{"formula": "Sc2Cr4Al3C3", "sg": "C2/m", "case": "no spin", "xc": "r²SCAN", "volumetric mass density [g/cm^3]": 4.62, "cohesive energy [eV/atom]": 4.99, "total DOS at the Fermi energy [per eV per atom]": 0.838}
{"formula": "rock-salt hafnium monocarbide", "case": "+4.5% shear strain between [001] and [110]", "xc": "PBEsol", "lowest Γ-point phonon frequency excluding acoustic modes (imaginary reported as negative) [cm⁻¹]": 432.9, "λep": 0.177, "mean free path of electrons at room temperature [nm]": 23.76}